Np3S5 [Pnma] / r²SCAN / formation energy: -2.10 eV per atom
LaMg2Cu2Sn2 [R-3m] / r²SCAN / field gradient Vzz (La): 0.71 ×10²¹ V/m² / field gradient's asymmetry (La): 0.00 / quadrupole coupling size (La): 3.55 MHz / highest NQR line (La): 0.760 MHz / field gradient Vzz (Mg): -0.11 ×10²¹ V/m² / field gradient's asymmetry (Mg): 0.00